First-principles data

compound & symmetry & functional & absorption of a small sphere in water (400 to 700 nm) [μm²/μm³] & absorption of a small sphere in water (700 to 1350 nm) [μm²/μm³] \\
\hline
La2Ru3Si5 & Ibam & DFT-r2SCAN & 13 & 5.2 \\
Dy3Ru2Ge3 & Cmcm & DFT-r2SCAN & 14 & 5.4 \\
ErCoGa5 & P4/mmm & DFT-r2SCAN & 9.2 & 5.2 \\
Ca2MgAu4Zn3 & P-4m2 & DFT-r2SCAN & 25 & 2.5 \\